DFT results

[r²SCAN] ZnLa2Si in Imm2: E_above_hull = 61 meV/atom, cohesive energy per atom = 4.04 eV per atom, total DOS at the Fermi energy = 0.49 per eV per atom, bare linear specific-heat coefficient γb = 4.64 mJ/(mol K²), theoretical density = 6.19 g/cc
[r²SCAN] Ni3La2 in Cmcm: E_above_hull = 12 meV/atom, cohesive energy per atom = 4.62 eV per atom, total DOS at the Fermi energy = 0.80 per eV per atom, bare linear specific-heat coefficient γb = 9.40 mJ/(mol K²), theoretical density = 7.30 g/cc